Simulation summary

According to r2SCAN, DyPS₄ (I4₁/acd) has a constant-volume heat capacity (Cv, 50 K) of 36.0 J/(mol K), a constant-volume heat capacity (Cv, 100 K) of 74.4 J/(mol K), a constant-volume heat capacity (Cv, 200 K) of 112.2 J/(mol K), a constant-volume heat capacity (Cv, 298 K) of 128.4 J/(mol K), a constant-volume heat capacity (Cv, 600 K) of 143.4 J/(mol K) and a constant-volume heat capacity (Cv, 1000 K) of 147.6 J/(mol K). According to r2SCAN, Pt₆Rh₅Ni (Immm) has a distance to the convex hull of 15 meV/atom, an energy of cohesion of 5.53 eV per atom, an electronic density of states at the Fermi level N(EF) of 1.33 per eV per atom, an unrenormalized Sommerfeld coefficient γ0 of 37.7 mJ/(mol K²), a theoretical density of 16.8 g cm⁻³ and a spin-orbit-corrected formation energy per atom of -0.041 eV per atom. According to r2SCAN, Rh₂LaSb (Pnma) has a distance to the convex hull of 5 meV/atom, an energy of cohesion of 5.20 eV per atom, an electronic density of states at the Fermi level N(EF) of 0.49 per eV per atom, an unrenormalized Sommerfeld coefficient γ0 of 4.60 mJ/(mol K²), a theoretical density of 9.18 g cm⁻³ and a spin-orbit-corrected formation energy per atom of -0.859 eV per atom. According to PBEsol+DMFT, CuAuPt₄Co₂ (P4mm) has a Sommerfeld coefficient γ of 108.40 mJ/(mol K²). At the r2SCAN+rVV10 level, a-Al₀.₆₂Hf₀.₃₈O₁.₂₅N₀.₂₉ (remark: a learned potential made the glass) shows a vibrational entropy at 300 K of 1.94 k_B per atom and a zero point energy EZP of 81.7 meV/atom. According to PBEsol+DMFT, a thin film exposing the (010) face of Rh₅V (≈11-Å-thick layer) has a Sommerfeld coefficient γ of 16.068 mJ/(mol K²). At the r2SCAN level, Pd3Pt4Sn (Pmma) shows a distance to the convex hull of 41 meV/atom, an energy of cohesion of 5.00 eV per atom, an electronic density of states at the Fermi level N(EF) of 0.89 per eV per atom, an unrenormalized Sommerfeld coefficient γ0 of 16.80 mJ/(mol K²), a theoretical density of 16.17 g cm⁻³ and a spin-orbit-corrected formation energy per atom of -0.202 eV per atom. At the harmonic phonons (r2SCAN+U, with PBEsol+U's Born charges) level, CrF₂ (P4₂/mnm) shows a high-to-low edge ratio of the lowest vibrational band gap in r2SCAN with a Hubbard U correction (1 if no gap exists) of 1.18, a zero-point energy (r2SCAN+U) of 48.5 meV/atom, a r2SCAN+U vibrational entropy S_vib at 298 K of 78.0 J/(mol K) and a CV at 298 K (harmonic, r²SCAN+U) of 63.9 J/(mol K). Experiment gives CrF2 (P21/c) a heat capacity of 64.8 J/(mol K) (298 K). Experiment gives CrF2 (monoclinic, P21/c) a standard entropy of 84 J/(mol K). According to PBEsol+DMFT, the (101̄0) FeTiP surface (P6̄2m) (5.1 Å thick layer) has a Sommerfeld coefficient γ of 19.131 mJ/(mol K²). At the r2SCAN level, co-substituted Au₂Pb (Ag on 3/16 Au sites, Bi on 1/8 Pb sites) shows a ΔV/V on formation from the elements of -3.08 %, an energy of formation ΔEf of -0.0520 eV/atom and a ΔE vs. competing phases of 0.00023 eV/atom. At the r2SCAN level, ZnPt₆Rh₂ (C2/m) shows a distance to the convex hull of 37 meV/atom, an energy of cohesion of 5.31 eV per atom, an electronic density of states at the Fermi level N(EF) of 1.09 per eV per atom, an unrenormalized Sommerfeld coefficient γ0 of 23.13 mJ/(mol K²), a theoretical density of 18.01 g cm⁻³ and a spin-orbit-corrected formation energy per atom of -0.143 eV per atom. At the r2SCAN level, PtPd₃Ge₂ (Ibam) shows a distance to the convex hull of 38 meV/atom, an energy of cohesion of 4.76 eV per atom, an electronic density of states at the Fermi level N(EF) of 0.18 per eV per atom, an unrenormalized Sommerfeld coefficient γ0 of 2.58 mJ/(mol K²), a theoretical density of 11.63 g cm⁻³ and a spin-orbit-corrected formation energy per atom of -0.459 eV per atom. According to r2SCAN, BaPdAuSn2 (P4/nmm) has a distance to the convex hull of 0.0 meV/atom, an energy of cohesion of 3.92 eV per atom, an electronic density of states at the Fermi level N(EF) of 0.49 per eV per atom, an unrenormalized Sommerfeld coefficient γ0 of 5.85 mJ/(mol K²), a theoretical density of 8.83 g cm⁻³ and a spin-orbit-corrected formation energy per atom of -0.704 eV per atom. According to r2SCAN, CaAu3Ge (I4mm) has a distance to the convex hull of 50 meV/atom, an energy of cohesion of 3.72 eV per atom, an electronic density of states at the Fermi level N(EF) of 0.36 per eV per atom, an unrenormalized Sommerfeld coefficient γ0 of 4.30 mJ/(mol K²), a theoretical density of 11.04 g cm⁻³ and a spin-orbit-corrected formation energy per atom of -0.479 eV per atom. At the r2SCAN level, MgRh2B (Pmma) shows a distance to the convex hull of 37 meV/atom, an energy of cohesion of 5.24 eV per atom, an electronic density of states at the Fermi level N(EF) of 0.30 per eV per atom, an unrenormalized Sommerfeld coefficient γ0 of 2.84 mJ/(mol K²) and a theoretical density of 7.73 g cm⁻³. According to r2SCAN, Ca2MgPd5Zn2 (P4/mbm) has a distance to the convex hull of 58 meV/atom, an energy of cohesion of 3.58 eV per atom, an electronic density of states at the Fermi level N(EF) of 0.41 per eV per atom, an unrenormalized Sommerfeld coefficient γ0 of 9.6 mJ/(mol K²) and a theoretical density of 7.23 g cm⁻³.